Calculated properties

Calculations on Sr2Ca5Sn3N2 [Cmmm] with DFT-r2SCAN yield a conventional cell volume of 611.0 Å³, a number of atoms in the cell of 24 and a volume per atom of 25.46 Å³.
Calculations on orthorhombic VMo₂N₃ [#38] with SOGGA yield a volume of the conventional unit cell of 112.1 Å³ and a number of formula units Z of 2.
With DFT (LDA), we obtain for monoclinic InCuSeS [#9] a volume of the conventional unit cell of 350.2 Å³ and a number of atoms in the cell of 16.
With DFT (LDA), we obtain for ScAu2Sn [P4/mmm] a cell volume V of 73.79 Å³ and a number of atoms in the cell of 4.
With SevenNet-l3i5 (machine-learned potential), we obtain for CaFe2B2 [I4/mmm] a unit cell volume (10 atoms) of 132.1 Å³.
With DFT-r2SCAN, we obtain for YCu3Ge2 [Pmmn] a unit-cell volume of 572.4 Å³ and a number of formula units Z of 6.
Calculations on orthorhombic NbO₂I [#40] with r2SCAN+rVV10 yield a unit-cell volume of 309.0 Å³, a number of atoms in the cell of 16 and a volume per atom of 19.31 Å³.
Calculations on rhombohedral Sr₄Ca [#166] with r2SCAN+SOC yield a unit cell volume (hexagonal axes) of 797.7 Å³ and a number of formula units Z of 3.
With DFT-r2SCAN, we obtain for monoclinic Li₂GeO₃ [#15] a conventional cell volume of 401.8 Å³ and a number of formula units Z of 8.
With DFT-r2SCAN, we obtain for monoclinic Al₈N₄P₂SbAs [#6] a unit cell volume of 247.8 Å³ and a number of atoms in the cell of 16.
With r2SCAN+rVV10, we obtain for monoclinic TaSc₅C₄ [#12] a unit cell volume of 295.0 Å³ and a number of formula units Z of 2.
With r2SCAN+rVV10, we obtain for rhombohedral Ba₂PI [#166] a unit cell volume (hexagonal axes, 12 atoms) of 478.8 Å³.
Calculations on tetragonal Y₂H₃O [#115] with DFT-r2SCAN yield a unit cell volume of 73.68 Å³ and a number of atoms in the cell of 6.
With r2SCAN+U+rVV10, we obtain for trigonal Cr₂RbCs₃Br₉ [#164] a unit-cell volume (15 atoms) of 519.1 Å³ and a volume per atom of 34.61 Å³.
Calculations on cubic BeLiSb [#216] with DFT-r2SCAN yield a volume of the unit cell of 203.5 Å³ and a number of formula units Z of 4.
Calculations on monoclinic AlGa₅P₂As₄ [#8] with PET-OMat-S (machine-learned potential) yield a unit cell volume of 545.7 Å³ and a number of formula units Z of 2.
With rSCAN, we obtain for K2PdO2 [Immm] a unit-cell volume (Z = 2) of 170.7 Å³.
With r2SCAN+rVV10, we obtain for trigonal Zr₃S₄Se₂ [#156] a unit cell volume of 213.8 Å³, a number of atoms in the cell of 9 and a volume per atom of 23.76 Å³.
Calculations on orthorhombic Cd₃SSeTe [#44] with DFT-PBE yield a unit-cell volume (Z = 2) of 367.3 Å³.
Calculations on tetragonal Ru₂USi₂ [#139] with SevenNet-l3i5 (machine-learned potential) (remark: not the ground state) yield a cell volume (Z = 2) of 163.4 Å³.
Calculations on orthorhombic Ni₄B₃ [#62] with optB86b-vdW yield a unit cell volume (Z = 4) of 233.5 Å³.
With DFT-r2SCAN, we obtain for triclinic PtBaTe₆ [#2] a cell volume V (8 atoms) of 344.5 Å³.
Calculations on AlRe3O12 [R3c] with r2SCANh yield a volume of the conventional unit cell (hexagonal axes, Z = 6) of 1626 Å³.
Calculations on orthorhombic VTa₅C₃N₃ [#44] with PET-OMat-S (machine-learned potential) yield a cell volume V (Z = 2) of 278.4 Å³.
Calculations on trigonal Sb₄TeSe₃Br₄ [#156] with r2SCAN+D3(BJ) yield a volume of the conventional unit cell (Z = 1) of 371.3 Å³.
Calculations on rock-salt GaP [Fm-3m] with DFT-r2SCAN yield a unit cell volume (8 atoms) of 134.0 Å³ and a volume per atom of 16.75 Å³.
With BEEF-vdW, we obtain for monoclinic Sn₃Ag₂Au₄ [#12] a unit cell volume of 392.0 Å³ and a number of atoms in the cell of 18.
With DFT-PBEsol, we obtain for tetragonal In₂Cd₂AuRh [#123] a conventional cell volume (24 atoms) of 520.7 Å³ and a volume per atom of 21.70 Å³.
With DFT-PBEsol, we obtain for tetragonal CuAuTi₂ [#99] a unit cell volume of 60.28 Å³, a number of atoms in the cell of 4 and a volume per atom of 15.07 Å³.
With DFT-PBEsol, we obtain for Cu6PdAl7Se14 [P-4m2] a unit cell volume of 599.8 Å³ and a number of formula units Z of 1.
Calculations on LiIrAl2 [Fm-3m] with DFT-PBEsol yield a cell volume (16 atoms) of 215.2 Å³.
With PET-MAD-S 1.6 (machine-learned potential), we obtain for CsCl-type AlIr a unit cell volume (Z = 1) of 26.94 Å³.